TaVW2 [P2/m] | r2SCAN | unit cell volume (Z = 1) 62.88 Å³
Sc2NiGe6 [C2/m] | r2SCAN | cell volume (Z = 4) 626.8 Å³
Lu4NbTl3 [I4/mcm] | r2SCAN | unit cell volume (32 atoms) 780.5 Å³
PdPt3Ge4 [Pm] | PET-OMAD-S (machine-learned potential) | cell volume V 128.5 Å³ | number of formula units Z 1 | volume per atom 16.07 Å³